{"formula": "tetragonal La1 Mg1 Sb2", "sg": "P4/nmm", "xc": "r²SCAN+rVV10", "plasma energy ħω_p [eV]": 3.60, "rms band velocity at the Fermi level [×10⁵ m/s]": 6.24, "electrical resistivity times electron MFP [×10⁻¹⁶ Ω m²]": 26.1, "smallest intraband plasma frequency [eV]": 2.33, "maximum Drude plasma frequency [eV]": 4.10, "product of bulk resistivity and mean free path (ρ0λ) along the optimal axis [×10⁻¹⁶ Ω m²]": 21.8}
{"formula": "orthorhombic Au1 La3 Si3", "sg": "Imm2", "xc": "DFT (r2SCAN)", "plasma energy ħω_p [eV]": 1.85, "rms band velocity at the Fermi level [×10⁵ m/s]": 2.71, "electrical resistivity times electron MFP [×10⁻¹⁶ Ω m²]": 44.1, "smallest intraband plasma frequency [eV]": 0.48, "maximum Drude plasma frequency [eV]": 2.80, "product of bulk resistivity and mean free path (ρ0λ) along the optimal axis [×10⁻¹⁶ Ω m²]": 21.5}
{"formula": "orthorhombic Mg14 Ni1 Sn1", "sg": "Amm2", "xc": "DFT (r2SCAN)", "plasma energy ħω_p [eV]": 4.43, "rms band velocity at the Fermi level [×10⁵ m/s]": 6.72, "electrical resistivity times electron MFP [×10⁻¹⁶ Ω m²]": 18.1, "smallest intraband plasma frequency [eV]": 4.35, "maximum Drude plasma frequency [eV]": 4.49, "product of bulk resistivity and mean free path (ρ0λ) along the optimal axis [×10⁻¹⁶ Ω m²]": 17.5}
{"formula": "MgIr4B3", "sg": "Pmmm", "xc": "DFT (r2SCAN)", "plasma energy ħω_p [eV]": 5.09, "rms band velocity at the Fermi level [×10⁵ m/s]": 6.66, "electrical resistivity times electron MFP [×10⁻¹⁶ Ω m²]": 13.5, "smallest intraband plasma frequency [eV]": 3.40, "maximum Drude plasma frequency [eV]": 6.18, "product of bulk resistivity and mean free path (ρ0λ) along the optimal axis [×10⁻¹⁶ Ω m²]": 9.27}
{"formula": "Y3RhPt2Zn3", "sg": "P-62m", "xc": "DFT (r2SCAN)", "plasma energy ħω_p [eV]": 3.56, "rms band velocity at the Fermi level [×10⁵ m/s]": 4.00, "electrical resistivity times electron MFP [×10⁻¹⁶ Ω m²]": 17.1, "smallest intraband plasma frequency [eV]": 3.24, "maximum Drude plasma frequency [eV]": 4.13, "product of bulk resistivity and mean free path (ρ0λ) along the optimal axis [×10⁻¹⁶ Ω m²]": 11.4}
{"formula": "orthorhombic Au1 In4 Ni1 Sr2", "sg": "Amm2", "xc": "DFT (r2SCAN)", "plasma energy ħω_p [eV]": 4.18, "rms band velocity at the Fermi level [×10⁵ m/s]": 6.25, "electrical resistivity times electron MFP [×10⁻¹⁶ Ω m²]": 18.7, "smallest intraband plasma frequency [eV]": 3.58, "maximum Drude plasma frequency [eV]": 4.54, "product of bulk resistivity and mean free path (ρ0λ) along the optimal axis [×10⁻¹⁶ Ω m²]": 16.7}
{"formula": "orthorhombic Cu1 Ga1 Ti1", "sg": "Cmcm", "xc": "DFT (r2SCAN)", "plasma energy ħω_p [eV]": 3.62, "rms band velocity at the Fermi level [×10⁵ m/s]": 4.18, "electrical resistivity times electron MFP [×10⁻¹⁶ Ω m²]": 16.5, "smallest intraband plasma frequency [eV]": 2.17, "maximum Drude plasma frequency [eV]": 4.59, "product of bulk resistivity and mean free path (ρ0λ) along the optimal axis [×10⁻¹⁶ Ω m²]": 10.6}
{"formula": "orthorhombic Ag1 Pt1 Zn2", "sg": "Pmmm", "xc": "DFT (r2SCAN)", "plasma energy ħω_p [eV]": 7.68, "rms band velocity at the Fermi level [×10⁵ m/s]": 11.1, "electrical resistivity times electron MFP [×10⁻¹⁶ Ω m²]": 9.53, "smallest intraband plasma frequency [eV]": 6.85, "maximum Drude plasma frequency [eV]": 8.42, "product of bulk resistivity and mean free path (ρ0λ) along the optimal axis [×10⁻¹⁶ Ω m²]": 8.36}
{"formula": "orthorhombic C1 P2 Ti4", "sg": "Pbam", "xc": "DFT (r2SCAN)", "plasma energy ħω_p [eV]": 2.17, "rms band velocity at the Fermi level [×10⁵ m/s]": 1.90, "electrical resistivity times electron MFP [×10⁻¹⁶ Ω m²]": 21.6, "smallest intraband plasma frequency [eV]": 1.93, "maximum Drude plasma frequency [eV]": 2.39, "product of bulk resistivity and mean free path (ρ0λ) along the optimal axis [×10⁻¹⁶ Ω m²]": 17.9}
{"formula": "cubic Sc1 W4 Y1", "sg": "F-43m", "xc": "DFT (r2SCAN)", "plasma energy ħω_p [eV]": 5.09, "rms band velocity at the Fermi level [×10⁵ m/s]": 4.22, "electrical resistivity times electron MFP [×10⁻¹⁶ Ω m²]": 8.54}
{"formula": "orthorhombic B3 Nb2", "sg": "Cmcm", "xc": "DFT (r2SCAN)", "plasma energy ħω_p [eV]": 5.55, "rms band velocity at the Fermi level [×10⁵ m/s]": 6.61, "electrical resistivity times electron MFP [×10⁻¹⁶ Ω m²]": 11.1, "smallest intraband plasma frequency [eV]": 4.71, "maximum Drude plasma frequency [eV]": 6.29, "product of bulk resistivity and mean free path (ρ0λ) along the optimal axis [×10⁻¹⁶ Ω m²]": 8.81}
{"formula": "orthorhombic Al1 Au1 Ca1 Ga1", "sg": "Cmc2₁", "xc": "DFT (r2SCAN)", "plasma energy ħω_p [eV]": 4.57, "rms band velocity at the Fermi level [×10⁵ m/s]": 7.63, "electrical resistivity times electron MFP [×10⁻¹⁶ Ω m²]": 18.9, "smallest intraband plasma frequency [eV]": 4.07, "maximum Drude plasma frequency [eV]": 5.36, "product of bulk resistivity and mean free path (ρ0λ) along the optimal axis [×10⁻¹⁶ Ω m²]": 13.9}
{"formula": "La6Mg23Ru", "sg": "Fm-3m", "xc": "DFT (r2SCAN)", "plasma energy ħω_p [eV]": 1.98, "rms band velocity at the Fermi level [×10⁵ m/s]": 2.43, "electrical resistivity times electron MFP [×10⁻¹⁶ Ω m²]": 33.1}
{"formula": "cubic Ga1 Ru1 V6", "sg": "Pm-3", "xc": "DFT (r2SCAN)", "plasma energy ħω_p [eV]": 3.31, "rms band velocity at the Fermi level [×10⁵ m/s]": 2.59, "electrical resistivity times electron MFP [×10⁻¹⁶ Ω m²]": 12.2}
{"formula": "Y2Mg3Ni2", "sg": "Cmmm", "xc": "DFT (r2SCAN)", "plasma energy ħω_p [eV]": 4.34, "rms band velocity at the Fermi level [×10⁵ m/s]": 4.96, "electrical resistivity times electron MFP [×10⁻¹⁶ Ω m²]": 14.1, "smallest intraband plasma frequency [eV]": 3.83, "maximum Drude plasma frequency [eV]": 4.72, "product of bulk resistivity and mean free path (ρ0λ) along the optimal axis [×10⁻¹⁶ Ω m²]": 12.4}
{"formula": "orthorhombic Ca3 Ga9 Pd2", "sg": "Immm", "xc": "DFT (r2SCAN)", "plasma energy ħω_p [eV]": 3.85, "rms band velocity at the Fermi level [×10⁵ m/s]": 6.31, "electrical resistivity times electron MFP [×10⁻¹⁶ Ω m²]": 21.8, "smallest intraband plasma frequency [eV]": 3.56, "maximum Drude plasma frequency [eV]": 4.32, "product of bulk resistivity and mean free path (ρ0λ) along the optimal axis [×10⁻¹⁶ Ω m²]": 18.0}
{"formula": "Ta3Mo", "sg": "P21/m", "xc": "DFT (r2SCAN)", "plasma energy ħω_p [eV]": 5.51, "rms band velocity at the Fermi level [×10⁵ m/s]": 4.80, "electrical resistivity times electron MFP [×10⁻¹⁶ Ω m²]": 8.48, "smallest intraband plasma frequency [eV]": 5.19, "maximum Drude plasma frequency [eV]": 5.86, "product of bulk resistivity and mean free path (ρ0λ) along the optimal axis [×10⁻¹⁶ Ω m²]": 7.53}
{"formula": "MgIn4", "sg": "I4/m", "xc": "DFT (r2SCAN)", "plasma energy ħω_p [eV]": 8.42, "rms band velocity at the Fermi level [×10⁵ m/s]": 13.0, "electrical resistivity times electron MFP [×10⁻¹⁶ Ω m²]": 9.60, "smallest intraband plasma frequency [eV]": 8.27, "maximum Drude plasma frequency [eV]": 8.73, "product of bulk resistivity and mean free path (ρ0λ) along the optimal axis [×10⁻¹⁶ Ω m²]": 9.19}
{"formula": "orthorhombic Pd3 Pt2 Sb1", "sg": "Cmmm", "xc": "DFT (r2SCAN)", "plasma energy ħω_p [eV]": 4.56, "rms band velocity at the Fermi level [×10⁵ m/s]": 4.46, "electrical resistivity times electron MFP [×10⁻¹⁶ Ω m²]": 11.6, "smallest intraband plasma frequency [eV]": 4.23, "maximum Drude plasma frequency [eV]": 4.98, "product of bulk resistivity and mean free path (ρ0λ) along the optimal axis [×10⁻¹⁶ Ω m²]": 10.4}
{"formula": "tetragonal Ce1 Ni1 Si1", "sg": "I4₁md", "xc": "DFT (r2SCAN)", "plasma energy ħω_p [eV]": 1.96, "rms band velocity at the Fermi level [×10⁵ m/s]": 1.51, "electrical resistivity times electron MFP [×10⁻¹⁶ Ω m²]": 23.1, "smallest intraband plasma frequency [eV]": 1.37, "maximum Drude plasma frequency [eV]": 2.19, "product of bulk resistivity and mean free path (ρ0λ) along the optimal axis [×10⁻¹⁶ Ω m²]": 18.5}
{"formula": "stage-2 lithiated graphite (LiC₁₂)", "xc": "r²SCAN+rVV10", "plasma energy ħω_p [eV]": 4.87, "rms band velocity at the Fermi level [×10⁵ m/s]": 7.74, "electrical resistivity times electron MFP [×10⁻¹⁶ Ω m²]": 16.8, "smallest intraband plasma frequency [eV]": 2.32, "maximum Drude plasma frequency [eV]": 5.74, "product of bulk resistivity and mean free path (ρ0λ) along the optimal axis [×10⁻¹⁶ Ω m²]": 12.5}
{"formula": "paramontroseite vanadium dioxide", "sg": "Pnma", "xc": "r²SCAN+U", "plasma energy ħω_p [eV]": 0.69, "rms band velocity at the Fermi level [×10⁵ m/s]": 1.97, "electrical resistivity times electron MFP [×10⁻¹⁶ Ω m²]": 234, "smallest intraband plasma frequency [eV]": 0.32, "maximum Drude plasma frequency [eV]": 1.06, "product of bulk resistivity and mean free path (ρ0λ) along the optimal axis [×10⁻¹⁶ Ω m²]": 108}
{"formula": "tetragonal La1 Mg2 Pd9", "sg": "P4/mmm", "xc": "DFT (r2SCAN)", "plasma energy ħω_p [eV]": 3.95, "rms band velocity at the Fermi level [×10⁵ m/s]": 3.44, "electrical resistivity times electron MFP [×10⁻¹⁶ Ω m²]": 13.8, "smallest intraband plasma frequency [eV]": 3.70, "maximum Drude plasma frequency [eV]": 4.07, "product of bulk resistivity and mean free path (ρ0λ) along the optimal axis [×10⁻¹⁶ Ω m²]": 13.1}
{"formula": "tetragonal Ca4 Mg5 Y1", "sg": "P4/mmm", "xc": "DFT (r2SCAN)", "plasma energy ħω_p [eV]": 4.42, "rms band velocity at the Fermi level [×10⁵ m/s]": 5.53, "electrical resistivity times electron MFP [×10⁻¹⁶ Ω m²]": 14.8, "smallest intraband plasma frequency [eV]": 4.16, "maximum Drude plasma frequency [eV]": 4.55, "product of bulk resistivity and mean free path (ρ0λ) along the optimal axis [×10⁻¹⁶ Ω m²]": 14.4}